Calculated properties

When a Sr antisite on the W site (Sr_W) in WSrON2 (P1) (Wyckoff position 1a (0.64, 0.62, 0.11)) is calculated with r2SCAN with HSE06 band edges (remark: further charges may be stable), the transition level ε(0/−) measured from the VBM is 0.55 eV, the transition level ε(0/−) measured down from the CBM is 0.86 eV, the transition level ε(−/2−) measured from the VBM is 0.88 eV, the transition level ε(−/2−) measured down from the CBM is 0.53 eV, the transition level ε(2−/4−) measured from the VBM is 1.29 eV and the transition level ε(2−/4−) measured down from the CBM is 0.12 eV. When Ru2MnTi3O (Fd-3m) is calculated with DFT-r2SCAN, the site magnetic moment (max.) is 3.08 μB, the magnetization is 0.00 T, the Fermi-level spin polarization magnitude is 0.00 % and the energy advantage of parallel spin alignment over the best alternative arrangement is -95 meV per magnetic atom. When holes in BaSO4 (Pnma) is calculated with HSE06 with spin–orbit coupling (remark: The holes are so heavy that they may hop rather than move in bands, which the calculation assumes), the thermopower at 600 K for a doping level of 1e+18 cm⁻³ is 862 μV K⁻¹, the thermopower at 600 K for a doping level of 1e+19 cm⁻³ is 664 μV K⁻¹, the thermopower at 600 K for a doping level of 1e+20 cm⁻³ is 466 μV K⁻¹ and the thermopower at 600 K for a doping level of 1e+21 cm⁻³ is 271 μV K⁻¹. When a vacant O site (Va_O) in weberite-type TaLa3O7 (16h site at (0.12, 0.32, 0.53)) is calculated with r2SCAN with HSE06 band edges (remark: further charges may be stable; By its imaginary polar vibration the perfect crystal would distort at 0 K, and these numbers are for the undistorted form), the transition level ε(2+/+) measured from the VBM is 4.13 eV, the transition level ε(2+/+) measured down from the CBM is 0.86 eV, the transition level ε(+/−) measured from the VBM is 4.39 eV and the transition level ε(+/−) measured down from the CBM is 0.60 eV. We ran r2SCAN+U shifted to the HSE06 gap on MoUSrO6 (C2/c) and found that its calculated optical absorption onset relative to Eg is 0.16 eV, its threshold energy for direct absorption of 10 per micrometer is 2.68 eV, its direct-transition absorption coefficient α(589 nm) is 2.4 per μm and its ideal PCE at 0.5 μm absorber thickness (direct transitions only) is 18.9 %. We ran DFT-r2SCAN on MgCrO4 (Cmcm) and found that its conduction-band Fröhlich electron–phonon coupling constant is 3.90, its polaron binding energy for electrons is 284 meV, its e⁻ polaron eff. mass is 8.4 m_0, its dimensionless Fröhlich hole–phonon coupling constant is 3.38, its Eb (hole polaron) is 242 meV and its m* (hole polaron) is 5.4 m_0. When C14H14CdN2O5 (P-1) is calculated with r2SCAN+rVV10 shifted to the HSE06 gap, the n(589 nm) at 32° from the a axis is 1.69, the real part of the refractive index at 589 nm with the electric field 58° off the b axis is 1.74 and the n (λ = 589 nm, E at 28° to c) is 1.92. When PaNiSn (F-43m) is calculated with DFT-r2SCAN, the formation enthalpy is -0.47 eV/atom. When CoRh3Ga2 (P4/mmm) is calculated with r2SCAN with spin–orbit coupling, the magnetic polarization J (spin only) is 0.45 T. When CuLaSrTe2Se (Cmcm) is calculated with r2SCAN+rVV10, the VB1–VB2 splitting is 0.00 eV. When GaAuZn2Te4 (I-42m) (300 K) is calculated with r2SCAN+rVV10, the cubic anharmonicity of the forces at classical thermal amplitudes as a percentage of the harmonic term is 22, the four-phonon share of heat-carrying phonon scattering in per cent is 28 and the Wigner coherence term as a percentage of total κL is 6. When CsCdC2O6 (C2/c) is calculated with DFT-HSE06, the calculated energy gap for one spin direction is 6.28 eV.